Compound  Space group  Functional  Result
C2H9GeNO  Pnma  r2SCAN+rVV10  mean Bader effective charge Q_B of N -0.61 e; mean Bader effective charge Q_B of H -0.09 e; mean Bader effective charge Q_B of Ge 1.66 e; mean Bader effective charge Q_B of C 0.34 e; mean Bader effective charge Q_B of O -0.87 e
Ru3IrGa4  Pmmm  DFT (r2SCAN)  mean Bader effective charge Q_B of Ru -0.56 e; mean Bader effective charge Q_B of Ir -0.96 e; mean Bader effective charge Q_B of Ga 0.66 e